Simulation summary

Calculations on triclinic GeInNi₂O₆ (P1, #1) with r²SCAN+U yield a net magnetization of 0.00 Bohr magnetons per atom.

With r²SCAN, we obtain for triclinic CoNiPd₂ (P-1, #2) a ρλ along the worst axis of 12.5 ×10⁻¹⁶ Ω m² and a charge-current spin polarization P_j of 55 %.

With r²SCAN+U, we obtain for triclinic CuMn₂O₁₂P₃ (P-1, #2) (300 K) an ω at 50% κ_ph accumulation (100 nm grains) of 105 cm⁻¹ and an ω at 90% κ_ph accumulation (100 nm grains) of 364 cm⁻¹.

Calculations on cubic AmH₆IrNa (F-43m, #216) with r²SCAN yield a size of the spin moment per americium atom with spin-orbit interaction included of 6.07 Bohr magnetons and a total spin moment (SOC included) of 6.86 μB per formula unit.